Mg₁₄ZnCoO₁₆ (Pmmm)
functional: HSE06
clamped-ion dielectric permittivity ε(∞): 3.17
index of refraction: 1.78
Δn: 0.013
sub-bandgap reflectance: 0.079
electronic polarizability αe: 30.0 Å³ per formula unit